Calculated properties

Au7Ga (space group Fm-3m) by hybrid DFT (HSE06) → near-Fermi-level density of states (DOS, window half-width ≈ 0.2 eV) 0.229 states/eV per atom
Nb5Ru (space group P4/mmm), -2% biaxial strain in the (001) plane by DFT (r2SCAN) → near-Fermi-level density of states (DOS, window half-width ≈ 0.2 eV) 0.704 states/eV per atom, elastic strain energy 16.23 meV/atom, mean in-plane stress σ∥ (positive = tensile) -7.294 GPa
PbSi3C3Sn (space group Pm), -1% biaxial strain in the (001) plane by DFT (r2SCAN) → near-Fermi-level density of states (DOS, window half-width ≈ 0.2 eV) 0.291 states/eV per atom, elastic strain energy 2.618 meV/atom, mean in-plane stress σ∥ (positive = tensile) -2.602 GPa
ZrTiV3Ni (space group R3m) by DFT (r2SCAN) → near-Fermi-level density of states (DOS, window half-width ≈ 0.2 eV) 0.924 states/eV per atom
V7Mo2 (space group C2/m) by MS2 → near-Fermi-level density of states (DOS, window half-width ≈ 0.2 eV) 1.386 states/eV per atom
TaPt (space group P4/nmm) by rMS-RPBEl → near-Fermi-level density of states (DOS, window half-width ≈ 0.2 eV) 0.450 states/eV per atom, mean magnitude of the group velocity on the Fermi surface 5.703 10⁵ m/s, relative energy E_rel (reference: P4/mmm structure) 68.29 meV/atom
Sc2NiAs (space group Amm2) by r²SCAN+rVV10 → near-Fermi-level density of states (DOS, window half-width ≈ 0.2 eV) 0.514 states/eV per atom, mean magnitude of the group velocity on the Fermi surface 3.106 10⁵ m/s
UFeS3 (space group Cmcm) by DFT-LDA → near-Fermi-level density of states (DOS, window half-width ≈ 0.2 eV) 1.345 states/eV per atom, spin polarization near the Fermi level 84.85 %, largest local spin magnetic moment μ_spin 1.554 μB
NiAu3 (space group P4/mmm) by DFT (r2SCAN) → near-Fermi-level density of states (DOS, window half-width ≈ 0.2 eV) 0.569 states/eV per atom, mean magnitude of the group velocity on the Fermi surface 4.598 10⁵ m/s, Drude plasma energy ħω_p averaged over directions 5.932 eV, free-carrier plasma energy in the ab plane 5.856 eV, free-carrier plasma energy in the c direction 6.082 eV, orientation-averaged ρλ product 10.37 10⁻¹⁶ Ω m²
AgMnS2 (space group R3m) by r²SCAN+SOC → near-Fermi-level density of states (DOS, window half-width ≈ 0.2 eV) 0.519 states/eV per atom, largest local spin magnetic moment μ_spin 3.184 μB, maximum absolute site-resolved orbital moment m_orb 0.002 μB
AgCu4NiAl2 (space group Pm) by DFT-LDA → near-Fermi-level density of states (DOS, window half-width ≈ 0.2 eV) 0.352 states/eV per atom
ZrAgGe2 (space group P4/nmm) by WC (remark: doubtful) → near-Fermi-level density of states (DOS, window half-width ≈ 0.2 eV) 0.463 states/eV per atom
PdAuAgIn (space group I-4m2) by HISS → near-Fermi-level density of states (DOS, window half-width ≈ 0.2 eV) 0.282 states/eV per atom, mean magnitude of the group velocity on the Fermi surface 13.04 10⁵ m/s, Voigt–Reuss–Hill shear modulus 25.52 GPa, VRH Young's modulus 71.67 GPa, single-crystal elastic constant C11 148.8 GPa, single-crystal elastic constant C12 99.12 GPa
LaRuRhP2 (space group I-4m2) by hybrid DFT (HSE06) → near-Fermi-level density of states (DOS, window half-width ≈ 0.2 eV) 0.258 states/eV per atom
SrIrNi (space group Imma), -1.6% uniaxial strain along [100] by r²SCAN-L → near-Fermi-level density of states (DOS, window half-width ≈ 0.2 eV) 0.685 states/eV per atom
Sb2AlP2As (space group I4/mmm) by BEEF-vdW (remark: doubtful) → near-Fermi-level density of states (DOS, window half-width ≈ 0.2 eV) 0.203 states/eV per atom
SrCuZn2Sn (space group Imm2) by DFT (r2SCAN) → near-Fermi-level density of states (DOS, window half-width ≈ 0.2 eV) 0.432 states/eV per atom, Drude plasma energy ħω_p averaged over directions 5.647 eV, orientation-averaged ρλ product 12.29 10⁻¹⁶ Ω m²
Ba2SrCaAg (space group P4/mmm) by HISS+SOC → near-Fermi-level density of states (DOS, window half-width ≈ 0.2 eV) 0.964 states/eV per atom
MnCo2Ge (space group Fm-3m), +3% biaxial strain in the (001) plane by DFT (PBEsol) → near-Fermi-level density of states (DOS, window half-width ≈ 0.2 eV) 0.341 states/eV per atom, mean magnitude of the group velocity on the Fermi surface 4.782 10⁵ m/s, spin polarization near the Fermi level 92.68 %, largest local spin magnetic moment μ_spin 3.023 μB, E_MCA (positive: easy axis, negative: easy plane) -0.018 meV/atom, MCA energy density (+ easy axis, − easy plane) -0.249 MJ/m³ [experimental value: unstrained MnCo2Ge (L21, Fm-3m): ordered moment 3.6 μB (for Mn)]
Hf2SiN (space group Immm) by DFT (r2SCAN) → near-Fermi-level density of states (DOS, window half-width ≈ 0.2 eV) 0.416 states/eV per atom, mean magnitude of the group velocity on the Fermi surface 4.741 10⁵ m/s, Voigt–Reuss–Hill shear modulus 60.37 GPa, VRH Young's modulus 160.6 GPa, Voigt-Reuss-Hill Poisson ratio ν_VRH 0.330, longitudinal wave velocity of the polycrystalline aggregate 4.669 km s⁻¹
B5NPSb3 (space group Cm) by MVS → near-Fermi-level density of states (DOS, window half-width ≈ 0.2 eV) 0.033 states/eV per atom
Ni2GaAl (space group P63/mmc) by vdW-DF2 → near-Fermi-level density of states (DOS, window half-width ≈ 0.2 eV) 0.497 states/eV per atom
TaTiN (space group P-3m1) by OFR2 → near-Fermi-level density of states (DOS, window half-width ≈ 0.2 eV) 0.314 states/eV per atom
PtAuAgZn (space group P4mm) by hybrid DFT (HSE06) → near-Fermi-level density of states (DOS, window half-width ≈ 0.2 eV) 0.226 states/eV per atom, mean magnitude of the group velocity on the Fermi surface 11.31 10⁵ m/s